DFT results

perovskite PbRuO$_3$ [Pnma] | r2SCAN meta-GGA | net spin moment: 0.40 Bohr magnetons per atom
Bi2O3 [P42/nmc] | r2SCAN meta-GGA | V$_{zz}$ at the Bi nucleus: -51.7 ×10²¹ V/m² | bismuth electric field gradient (EFG) asymmetry parameter: 0.05 | magnitude of C$_Q$(Bi): 528 MHz | highest pure quadrupole resonance frequency of bismuth: 87.9 MHz
elpasolite Rb$_2$NaAlF$_6$, holes | HSE06+SOC (remark: The holes are so heavy that they may hop rather than move in bands, which the calculation assumes) | maximum S²σ/τ at 300 K: 22 ×10¹⁰ W/(m K² s) | maximum S²σ/τ at 600 K: 22 ×10¹⁰ W/(m K² s) | maximum S²σ/τ at 900 K: 19 ×10¹⁰ W/(m K² s)
trigonal cobalt manganese oxide (CoMn$_2$O$_6$) [P$\bar{3}$1m] | r²SCAN+U+rVV10 | energy above the convex hull: 124 meV/atom | crystal density: 4.75 g/cm^3